Compound  Symmetry  System  Method  Remark  Result
Sr$_5$Ta$_4$O$_{15}$  P$\bar{3}$m1, #164  -  r2SCAN with the gap of HSE06, with independent particles  -  maximum refractive index over all polarization directions at a wavelength of 450 nm 2.12
CaAgGa  P$\bar{6}$m2, #187  -  r2SCAN  -  luminous transmittance T$_{lum}$ for a 10 nm thin film 37 %; width of the hyperbolic region 0.00 eV; mean interband ε″ (800–2500 nm) 16
Pt2Ni9Ge  I4/mmm  I4/mmm order with 67% unlike pairs  r2SCAN  -  ΔE$_f$ -0.12 eV/atom
SbSAt  P2$_1$/m, #11  -  PBEsol  doubtful  ε(0) 37.9
C$_6$H$_{13}$N$_3$O$_9$S$_2$  P$\bar{1}$, #2  -  r2SCAN+rVV10  -  calculated minimum vertical gap between the valence and conduction bands 3.27 eV
LaNi$_4$Zn  F$\bar{4}$3m, #216  -  r2SCAN  -  unscreened Drude plasma frequency ħω_p 2.96 eV; lowest plasmon frequency 12.62 eV; plasmonic figure of merit −ε′/ε″ at 633 nm 0.33; solar absorptance at zero transmittance 40 %; luminous transmittance T$_{lum}$ for a 10 nm thin film 25 %; mean interband ε″ (800–2500 nm) 45
RbKHgTe  I$\bar{4}$m2, #119  -  PBEsol  -  average high-frequency dielectric constant 6.765; isotropically averaged refractive index n(λ → ∞) 2.601; birefringence (n$_e$ − n$_o$) -0.003
Hf$_3$Pd$_{12}$Zn  P4/mmm, #123  -  r2SCAN  -  plasma energy 3.33 eV; √⟨v_F²⟩ 4.12 ×10⁵ m/s; ρ$_0$ × λ 23.2 ×10⁻¹⁶ Ω m²; lowest plasma frequency ω$_p$ 2.22 eV; largest intraband plasma frequency 3.77 eV; product of resistivity and electron mean free path along the most favourable axis 18.8 ×10⁻¹⁶ Ω m²
CaCu$_3$O$_4$  Pm$\bar{3}$n, #223  -  r2SCAN+U  -  total magnetic moment per atom 0.00 μB/atom
SrAgVTe$_3$  P2$_1$/m, #11  -  HSE06  -  calculated minimum vertical gap between the valence and conduction bands 0.75 eV
Nb6VGa  Pm-3  -  r2SCAN  -  nearest-neighbour Nb–Nb distance 2.53 Å; first-neighbor distance r(Nb–V) 2.88 Å; first-neighbor distance r(Nb–Ga) 2.90 Å
Sn$_2$Ge$_2$STe$_3$  R3m, #160  -  PBEsol  -  cell volume per atom 26.8 Å3/atom
C4H9O3ReS  P2_12_12_1  -  r2SCAN+rVV10  -  cell volume per atom 10.3 Å3/atom
Sc2NbC2N  P-3m1  -  r2SCAN  -  cell volume per atom 11.7 Å3/atom
Ba$_2$SrAg$_3$  P4/mmm, #123  -  r2SCAN  -  imaginary part of the interband dielectric function at 0.5 eV 24; imaginary part of the interband dielectric function at 0.75 eV 7.2; imaginary part of the interband dielectric function at 1 eV 3.9; imaginary part of the interband dielectric function at 1.25 eV 4.9; imaginary part of the interband dielectric function at 1.5 eV 5.7; imaginary part of the interband dielectric function at 2 eV 7.0
ZnInSb2  I-42d  -  r2SCAN+rVV10  -  average Bader volume of Zn 19.1 Å3; average Bader volume of In 27.4 Å3; average Bader volume of Sb 38.1 Å3
Sc$_6$GaSb$_2$  P$\bar{6}$2m, #189  Mössbauer hyperfine parameters of 121Sb  r2SCAN  -  isomer shift (IS) at the Sb site relative to InSb 1.92 mm/s; Sb quadrupole coupling constant -0.61 mm/s; EFG V$_{zz}$ (Sb) 1.40 ×10²¹ V/m²; EFG asymmetry parameter η at the Sb site 0.00
Sr$_5$CaMg$_6$  Immm, #71  -  r2SCAN  -  ΔE$_f$ -0.05 eV/atom
CaCu$_2$In$_4$  Pnma, #62  -  r2SCAN  -  resistivity–mean free path product along the worst axis 48.9 ×10⁻¹⁶ Ω m²
LiScO2  I41/amd  -  DD-RSH-CAM  -  calculated energy band gap 7.46 eV
In$_3$GaP$_4$  Pmm2, #25  neutral V$_{Ga}$, 32-site supercell, all Δμ = 0 relative to the elemental phases  PBEsol  doubtful  E$_f$ 4.37 eV
SrHfO3/Sr0.5Pb0.5Zr0.25Ti0.75O3 on KNbO3(001)  -  -  a dielectric-dependent hybrid + SOC  -  valence band offset of SrHfO$_3$ with respect to Sr$_{0.5}$Pb$_{0.5}$Zr$_{0.25}$Ti$_{0.75}$O$_3$ -1.371 eV; calculated E$_g$(SrHfO$_3$) 6.318 eV; calculated E$_g$(Sr$_{0.5}$Pb$_{0.5}$Zr$_{0.25}$Ti$_{0.75}$O$_3$) 2.648 eV
MgBeZrSiN$_4$  Pc, #7  -  r2SCAN  -  theoretical density 3.97 g/cm^3; energy relative to the most stable decomposition products 150 meV atom⁻¹; cohesive energy 5.73 eV/atom
NH$_4$BAsO$_4$F  Cc, #9  -  HSE06  -  calculated minimum vertical gap between the valence and conduction bands 6.86 eV; bandgap calculated with spin–orbit coupling (SOC) 6.86 eV